Simulation summary

Formula, Symmetry, Theory, Result
CuFeSb, P4/nmm, GGA-PBEsol, cell volume V (Z = 2) 91.70 Å³
NbPt3, P21/m, BEEF-vdW, cell volume V 258.4 Å³; number of formula units Z 4
Nb12Sn3Te, Pmmm, r²SCAN, cell volume V (16 atoms) 296.8 Å³
LuAlSi2O7, C2, BLYP, cell volume V 252.0 Å³; number of atoms in the cell 22
cubic Laves phase ZrV2, -, GGA-PBEsol, cell volume V 381.9 Å³; number of atoms in the cell 24
InZr2SiN5, C2/c, r²SCAN, cell volume V (Z = 8) 884.9 Å³
HgZn3Te4, P-43m, r²SCAN, cell volume V 241.5 Å³; number of formula units Z 1; volume per atom 30.19 Å³
fluorite-type tin dioxide, Fm-3m, LDA, cell volume V 128.7 Å³; number of formula units Z 4; volume per atom 10.73 Å³
SnCdO2, Cm, rev-vdW-DF2, cell volume V 258.7 Å³; number of formula units Z 4
Li8HgCd3Cl16, Pm, r2SCAN+rVV10, cell volume V 572.6 Å³; number of formula units Z 1
Ti6FeNi5, P2/m, r²SCAN, cell volume V (Z = 1) 160.1 Å³
SrC3Cl, P21/m, r²SCAN, cell volume V (Z = 4) 290.6 Å³; volume per atom 14.53 Å³
Al5Mo7N14, Cmcm, GGA-PBEsol, cell volume V (Z = 4) 987.0 Å³; volume per atom 9.490 Å³
zinc-blende GaAs, F-43m, GGA-PBE, cell volume V 189.8 Å³; number of atoms in the cell 8; volume per atom 23.73 Å³
SnAsSe3, R3m, rev-vdW-DF2, cell volume V (hexagonal axes) 368.0 Å³; number of atoms in the cell 15
Ba2PbBr3I3, P-6, GGA-PBEsol, cell volume V 306.2 Å³; number of atoms in the cell 9